compound & symmetry & case & functional & result & observed \\
\hline
strontium cobalt silicide SrCoSi & #129 & - & r²SCAN & calculated band gap 0.00 eV & - \\
La-Mn-Rh-Sn compound La$_{2}$MnRh$_{3}$Sn$_{4}$ & #115 & - & r²SCAN & largest spin moment within a sphere 3.98 μB & - \\
TmBi$_{2}$O$_{4}$Cl & #123 & p-type conduction & r²SCAN + SOC & Seebeck coefficient at 600 K (doping 1e+18 per cm³) 692 μV/K; Seebeck coefficient at 600 K (doping 1e+19 per cm³) 495 μV/K; Seebeck coefficient at 600 K (doping 1e+20 per cm³) 302 μV/K; Seebeck coefficient at 600 K (doping 1e+21 per cm³) 144 μV/K & - \\
CaAg2F8 & P4/mcc & - & r²SCAN & mean phonon frequency (Ag) 200 cm-1; mean phonon frequency (Ca) 218 cm-1; mean phonon frequency (F) 293 cm-1 & - \\
alpha-BaCu$_{2}$S$_{2}$ & - & - & HSE06+D3 & calculated band gap 1.98 eV & band gap = 2.3 eV (α) \\
Hf$_{2}$N$_{2}$S & #71 & substitutional F on the S site & r²SCAN with HSE06 band edges & zero phonon line (hole capture at charge 0) 2.45 eV; relaxation energy (hole capture at charge 0) 0.77 eV; mean phonon energy (hole capture at charge 0) 40 meV; lower bound on the Huang Rhys factor (hole capture at charge 0) 19.3; classical barrier to nonradiative capture (hole capture at charge 0) 0.91 eV; emission peak if radiative (hole capture at charge 0) 1.67 eV & - \\
cubic cadmium thioindate & - & p-type conduction & HSE06 + SOC & Seebeck coefficient at 600 K (doping 1e+18 per cm³) 788 μV/K; Seebeck coefficient at 600 K (doping 1e+19 per cm³) 590 μV/K; Seebeck coefficient at 600 K (doping 1e+20 per cm³) 391 μV/K; Seebeck coefficient at 600 K (doping 1e+21 per cm³) 194 μV/K & - \\
silver indium gallium selenide Ag$_{3}$In$_{2}$GaSe$_{6}$ & #5 & - & r²SCAN and r²SCAN+rVV10 & electronic permittivity 8.15; ionic permittivity 2.88; refractive index 2.85; birefringence 0.020; reflectance below the gap 0.231; electronic polarisability 53.5 Å³ per formula unit & - \\